First-principles data

| Formula | Space group | Functional | Average distance between S and its 3 nearest neighbours [Å] | Average distance between Se and its 3 nearest neighbours [Å] |
|---|---|---|---|---|
| Mo4Se2STe5 | Cm, #8 | r2SCAN+rVV10 | 2.437 | 2.552 |